DFT results

formula; space group; case; functional; remark; result
monoclinic hafnia; -; (Ca_Hf + F_i) complex; PBE0; "Ca_Hf–F_i(-1) can rearrange into a lower defect; the host may rearrange around Ca_Hf–F_i(-1); Ca_Hf–F_i can rearrange into a lower defect; the host may rearrange around Ca_Hf(0); F_i can rearrange into a lower defect"; association energy (Ca_Hf^{0} + F_i^{-1} ⇌ (Ca_Hf-F_i)^{-1}, energy released on pairing) 1.93 eV
silicon (Si); -; (Bi_Si + C_Si) complex; DFT-HSE06; -; "association energy (EF at the VBM, energy released on pairing) -0.01 eV; association energy (EF at midgap, energy released on pairing) -0.01 eV; association energy (EF at the CBM, energy released on pairing) 0.44 eV; association energy (neutral pair from neutral constituents, energy released on pairing) 0.31 eV"
monoclinic gallium(III) oxide; -; (Ca_Ga + Ga_i) complex; DFT-r2SCAN; -; "association energy (Ca_Ga^{-1} + Ga_i^{+3} ⇌ (Ca_Ga-Ga_i)^{+2}, energy released on pairing) 1.66 eV; association energy (Ca_Ga^{-1} + Ga_i^{+1} ⇌ (Ca_Ga-Ga_i)^{0}, energy released on pairing) 0.75 eV"
cadmium telluride (CdTe); -; (Cl_Te + P_Te) complex; DFT-HSE06; "the host may rearrange around Cl_Te–P_Te(+2); the host may rearrange around P_Te(+1)"; association energy (Cl_Te^{+1} + P_Te^{+1} ⇌ (Cl_Te-P_Te)^{+2}, energy released on pairing) 0.15 eV
gallium(III) arsenide (GaAs); -; (Be_Ga + Be_Ga) complex; DFT-HSE06; -; "association energy (EF at the VBM, energy released on pairing) -0.32 eV; association energy (EF at midgap, energy released on pairing) -0.32 eV; association energy (EF at the CBM, energy released on pairing) -0.32 eV; association energy (neutral pair from neutral constituents, energy released on pairing) -0.32 eV"
α-aluminum oxide; #167; (Cl_O + Si_Al) complex; PBE0; some electrons of Si_Al(-2) may be the host's own; association energy (Cl_O^{+1} + Si_Al^{-2} ⇌ (Cl_O-Si_Al)^{-1}, energy released on pairing) 2.00 eV
CuAu-I ordered In0.5Ga0.5As; #115; (Sn_In + V_Ga) complex, chemically ordered alloy; DFT-r2SCAN; "Sn_In–v_Ga can rearrange into a lower defect; v_Ga can rearrange into a lower defect"; association energy (Sn_In^{+1} + V_Ga^{-3} ⇌ (Sn_In-V_Ga)^{-2}, energy released on pairing) 0.80 eV
gallium(III) nitride (GaN); -; (Be_Ga + Mn_Ga) complex; DFT-HSE06; -; "association energy (EF at the VBM, energy released on pairing) 0.68 eV; association energy (EF at midgap, energy released on pairing) 0.10 eV; association energy (EF at the CBM, energy released on pairing) -0.44 eV; association energy (neutral pair from neutral constituents, energy released on pairing) 1.03 eV"
2H-tungsten disulphide; #194; (Cl_S + O_S) complex; DFT-r2SCAN; -; "association energy (Cl_S^{+1} + O_S^{0} ⇌ (Cl_S-O_S)^{+1}, energy released on pairing) 0.08 eV; association energy (Cl_S^{0} + O_S^{0} ⇌ (Cl_S-O_S)^{0}, energy released on pairing) 0.13 eV"
zinc(II) oxide (ZnO); -; (N_O + Si_Zn) complex; PBE0; -; association energy (N_O^{-1} + Si_Zn^{+2} ⇌ (N_O-Si_Zn)^{+1}, energy released on pairing) 1.71 eV
2H-MoS2; P63/mmc; O on S's site next to P on S's site; DFT-r2SCAN; -; association energy (O_S^{0} + P_S^{-1} ⇌ (O_S-P_S)^{-1}, energy released on pairing) -0.02 eV
germanium (Ge); -; (B_Ge + B_Ge) complex; DFT-r2SCAN; -; association energy (B_Ge^{-1} + B_Ge^{-1} ⇌ (B_Ge-B_Ge)^{-2}, energy released on pairing) -0.68 eV
baddeleyite (zirconium dioxide); -; (Ga_Zr + Ti_Zr) complex; DFT-r2SCAN; a level of Ga_Zr–Ti_Zr may be missing; "association energy (Ga_Zr^{0} + Ti_Zr^{0} ⇌ (Ga_Zr-Ti_Zr)^{0}, energy released on pairing) 0.20 eV; association energy (Ga_Zr^{-1} + Ti_Zr^{0} ⇌ (Ga_Zr-Ti_Zr)^{-1}, energy released on pairing) 0.12 eV; association energy (Ga_Zr^{-1} + Ti_Zr^{-1} ⇌ (Ga_Zr-Ti_Zr)^{-2}, energy released on pairing) -0.10 eV; association energy (Ga_Zr^{-1} + Ti_Zr^{-2} ⇌ (Ga_Zr-Ti_Zr)^{-3}, energy released on pairing) -0.20 eV"
cubic BAs; F-43m; As on B's site next to C on As's site; DFT-HSE06; "As_B–C_As(+1) can rearrange into a lower defect; As_B–C_As can rearrange into a lower defect"; association energy (As_B^{+2} + C_As^{-1} ⇌ (As_B-C_As)^{+1}, energy released on pairing) 1.91 eV
beta-silicon nitride; -; (C_N + O_N) complex; DFT-r2SCAN; "the host may rearrange around C_N–O_N(-2); the host may rearrange around O_N(-1)"; association energy (C_N^{-1} + O_N^{-1} ⇌ (C_N-O_N)^{-2}, energy released on pairing) -0.33 eV
4H-silicon carbide; -; (F_C + N_C) complex; DFT-HSE06; -; "association energy (EF at midgap, energy released on pairing) -0.26 eV; association energy (EF at the CBM, energy released on pairing) 1.34 eV; association energy (neutral pair from neutral constituents, energy released on pairing) 1.33 eV"
cubic yttria; #206; (N_O + N_O) complex; PBE0; -; "association energy (N_O^{+1} + N_O^{+2} ⇌ (N_O-N_O)^{+3}, energy released on pairing) 4.21 eV; association energy (N_O^{0} + N_O^{+2} ⇌ (N_O-N_O)^{+2}, energy released on pairing) 4.05 eV; association energy (N_O^{0} + N_O^{+1} ⇌ (N_O-N_O)^{+1}, energy released on pairing) 3.07 eV; association energy (N_O^{-1} + N_O^{-1} ⇌ (N_O-N_O)^{-2}, energy released on pairing) -0.29 eV"
alpha-quartz silicon dioxide; -; (Ga_Si + Sn_Si) complex; PBE0; some electrons of Ga_Si–Sn_Si(-2) may be the host's own; association energy (Ga_Si^{-1} + Sn_Si^{-1} ⇌ (Ga_Si-Sn_Si)^{-2}, energy released on pairing) -1.02 eV
h-boron nitride; #194; (B_N + V_N) complex; DFT-r2SCAN; B_N–v_N(-1) has rearranged away from the named sites; association energy (B_N^{-1} + V_N^{0} ⇌ (B_N-V_N)^{-1}, energy released on pairing) 1.77 eV
ordered Hf0.5Zr0.5O2; #7; (La_Hf + La_Hf) complex, chemically ordered alloy; DFT-HSE06; "the host may rearrange around La_Hf–La_Hf(+2); La_Hf–La_Hf can rearrange into a lower defect; the host may rearrange around La_Hf(+1)"; association energy (La_Hf^{+1} + La_Hf^{+1} ⇌ (La_Hf-La_Hf)^{+2}, energy released on pairing) 0.41 eV
MgO; Fm-3m; N on O's site next to N on O's site; DFT-HSE06; -; "association energy (N_O^{+1} + N_O^{+2} ⇌ (N_O-N_O)^{+3}, energy released on pairing) 4.03 eV; association energy (N_O^{+1} + N_O^{+1} ⇌ (N_O-N_O)^{+2}, energy released on pairing) 2.80 eV; association energy (N_O^{-1} + N_O^{0} ⇌ (N_O-N_O)^{-1}, energy released on pairing) 0.46 eV; association energy (N_O^{-1} + N_O^{-1} ⇌ (N_O-N_O)^{-2}, energy released on pairing) -0.52 eV"
cubic indium(III) oxide; -; (C_O + Mo_In) complex; DFT-HSE06; "C_O(+6) may not be converged; a level of C_O–Mo_In may be missing"; association energy (EF at midgap, energy released on pairing) -2.66 eV
IGZO (InGaZnO4); #10; (W_In + V_In) complex, chemically ordered alloy; DFT-HSE06; W_In(+3) may not be converged; association energy (EF at midgap, energy released on pairing) 3.73 eV
bixbyite scandia; -; (Mg_Sc + N_O) complex; DFT-HSE06; "Mg_Sc–N_O(+4) can rearrange into a lower defect; the host may rearrange around Mg_Sc–N_O(+4)"; association energy (Mg_Sc^{0} + N_O^{+4} ⇌ (Mg_Sc-N_O)^{+4}, energy released on pairing) 1.54 eV
aluminum arsenide (AlAs); -; (Te_As + Te_As) complex; DFT-HSE06; -; "association energy (EF at the VBM, energy released on pairing) -0.36 eV; association energy (EF at midgap, energy released on pairing) -0.36 eV"
wurtzite AlN; P63mc; Si on Al's site next to Si on Al's site; DFT-HSE06; -; "association energy (EF at the VBM, energy released on pairing) -0.63 eV; association energy (EF at midgap, energy released on pairing) -0.63 eV; association energy (EF at the CBM, energy released on pairing) 0.69 eV; association energy (neutral pair from neutral constituents, energy released on pairing) 0.93 eV"
gallium(III) phosphide (GaP); -; (Si_Ga + H_i) complex; DFT-r2SCAN; -; "association energy (Si_Ga^{+1} + H_i^{+1} ⇌ (Si_Ga-H_i)^{+2}, energy released on pairing) -0.31 eV; association energy (Si_Ga^{+1} + H_i^{-1} ⇌ (Si_Ga-H_i)^{0}, energy released on pairing) 1.11 eV"